Simulation summary

With HISS, we obtain for SnGeSi6 [Cm] a unit cell volume of 347.9 Å³ and a number of formula units Z of 2.

With GGA-PBEsol, we obtain for SrCa₃Ge₂ [Pmc2₁, orthorhombic] a unit cell volume (12 atoms) of 342.2 Å³ and a volume per atom of 28.52 Å³.

With HSE, we obtain for Sr3PbSn2O9 [P-3m1] a unit cell volume (15 atoms) of 208.3 Å³ and a volume per atom of 13.89 Å³.

Calculations on SrZnSnSe₄ [Pnnm, orthorhombic] with r²SCAN yield a unit cell volume of 795.8 Å³ and a number of formula units Z of 4.

Calculations on InAl3GaPAs4 [Cm] with PET-OMAD-S (machine-learned potential) yield a unit cell volume of 465.7 Å³ and a number of formula units Z of 2.

With PET-OMat-S (machine-learned potential), we obtain for Cr4Ru [I4/m] a unit cell volume of 120.4 Å³, a number of atoms in the cell of 10 and a volume per atom of 12.04 Å³.

Calculations on hexagonal magnesium diboride with PBE+D4 yield a unit cell volume (3 atoms) of 28.30 Å³.

Calculations on V₅O₁₂ [P2₁/c, monoclinic] with r²SCAN+U yield a unit cell volume (68 atoms) of 1000 Å³ and a volume per atom of 14.71 Å³.

With r²SCAN+D3(BJ), we obtain for In2Al2PAs3 [R3m] a unit cell volume (hexagonal axes) of 590.2 Å³, a number of formula units Z of 3 and a volume per atom of 24.59 Å³.

Calculations on HfZr₂VO₈ [Amm2, orthorhombic] with r²SCAN yield a unit cell volume (Z = 2) of 260.3 Å³.

With GGA-PBEsol, we obtain for europium diselenide (EuSe₂) [I4/mmm, tetragonal] a unit cell volume of 280.3 Å³, a number of atoms in the cell of 12 and a volume per atom of 23.36 Å³.

Calculations on Ba4As [Pm-3m] with r²SCAN yield a unit cell volume of 282.9 Å³ and a number of atoms in the cell of 5.